DFT results

Crystal	Symmetry	Functional	Remark	Result
TeSe2	C2	rVV10	doubtful: it relaxed to a cell whose proportions differ from the given one's by over 8%	unit cell volume (6 atoms) 175.3 Å³; volume per atom 29.21 Å³
AgInTe3Zn	C2221	r2SCAN+rVV10	-	cell volume 757.4 Å³; number of atoms in the cell 24
Mn2Rh	Pnma	r²SCAN	-	volume of the conventional unit cell (12 atoms) 168.1 Å³; volume per atom 14.01 Å³
AgAlO8Se2	C2/m	MACE-MPA-0 (machine-learned potential)	-	cell volume V (24 atoms) 351.6 Å³
Cl6Cs2GeMg	Fm-3m	PET-MAD-S 1.6 (machine-learned potential)	-	volume of the unit cell (40 atoms) 1118 Å³; volume per atom 27.95 Å³
Al2RhRu	Pm	GGA-PBEsol	-	volume of the unit cell (Z = 3) 157.3 Å³; volume per atom 13.11 Å³
GaPSe2Te2	P1	r²SCAN	-	volume of the conventional unit cell (Z = 1) 183.2 Å³; volume per atom 30.53 Å³
YZnAsO	P4/nmm	r²SCAN	-	unit cell volume (8 atoms) 137.9 Å³; volume per atom 17.23 Å³
Ag2AsCa2Sb	Pmm2	revTPSS	-	cell volume V (6 atoms) 145.1 Å³; volume per atom 24.19 Å³
Ge2HfNbSc2	P-4m2	MACE-MPA-0 (machine-learned potential)	-	unit cell volume (Z = 1) 118.5 Å³
Cd2SeTe3Zn2	Pmm2	GGA-PBEsol	-	conventional cell volume 235.1 Å³; number of formula units Z 1
defect chalcopyrite cadmium aluminum selenide	-	GGA-PBEsol	-	cell volume V 353.5 Å³; number of formula units Z 2